With DFT-r2SCAN, we obtain for a Si interstitial in HfAs2 (hafnium diarsenide) (Pnma) a relaxation volume of one Si interstitial of 23.8 Å³ and a difference in total cell magnetic moment (with minus without one interstitial Si atom) of 0.00 Bohr magnetons. With DFT-r2SCAN, we obtain for Ba4 O6 Pt1 (R-3c) a compression modulus of 86 GPa. With DFT-PBEsol, we obtain for In5 Sn2 (C2/m) an average volume per atom of 25.9 Å^3/atom. With DFT-r2SCAN, we obtain for ordered Si0.5Ge0.125Sn0.375 (P3m1) an electronic density of states near the Fermi level (within about 0.4 eV) of 0.066 states/eV per atom. With DFT-HSE06, we obtain for Ge4 Lu7 O20 Tl1 (P-1) a calculated band gap of 3.67 eV. Calculations on Ba2 La1 Mn1 Te5 (Cmc2_1) with r2SCAN+rVV10 yield an average Bader charge of Ba of 1.41 e, an average Bader charge of La of 1.74 e, an average Bader charge of Mn of 0.89 e and an average Bader charge of Te of -1.09 e. Calculations on Ag1 Cd2 Pt1 (Pmmm) with DFT-PBEsol yield a density of 12.66 g/cm3, an average nearest-neighbor distance ⟨dNN⟩ of 2.861 angstrom, a lattice constant a of 2.937 angstrom, a b lattice parameter of 3.911 angstrom, a c-axis lattice parameter of 6.027 angstrom and an average of the 14 shortest interatomic distances from the Cd site of 3.050 angstrom. With r2SCAN+rVV10 with HSE06 band edges, we obtain for rhombohedral NaTmS2(10-11) on a cubic Y2O3(110) substrate (remark: 4f levels left out) a valence-band edge of NaTmS2 above that of Y2O3 of 1.76 eV and a conduction-band edge of NaTmS2 above that of Y2O3 of -0.752 eV.